Computed values

* Np$_{3}$GdK$_{4}$O$_{12}$ [Im$\bar{3}$m]: r²SCAN cell volume per atom 16 Å^3/atom